First-principles data

At the r²SCAN level, Cu7Pd24InS14 (space group Cm) shows a unit cell volume (92 atoms) of 1422 Å³.

At the r²SCAN level, calcium monosulfide (space group F4̄3m) shows a unit cell volume (8 atoms) of 247.8 Å³ and a volume per atom of 30.97 Å³.

At the revPBE+D3 level, dilead trioxide (space group P2₁/c) shows a unit cell volume of 315.6 Å³ and a number of formula units Z of 4.

According to GGA-PBEsol, SrCaBi₃ (space group C2/c) has a unit cell volume (Z = 4) of 658.5 Å³.

At the MACE-MPA-0 (machine-learned potential) level, Li₄UO₅ (space group I4/m) shows a unit cell volume (Z = 2) of 206.9 Å³ and a volume per atom of 10.34 Å³.

At the r²SCAN level, Sr2YAu2 (space group P4/mbm) shows a cell volume V of 297.7 Å³, a number of formula units Z of 2 and a volume per atom of 29.77 Å³.

According to r²SCAN+rVV10, lead cobalt tungstate (space group C2/m) has a unit cell volume of 251.0 Å³, a number of atoms in the cell of 20 and a volume per atom of 12.55 Å³.

At the r²SCAN+U level, BiBeNiO4 (space group Pnma) shows a cell volume (28 atoms) of 332.4 Å³.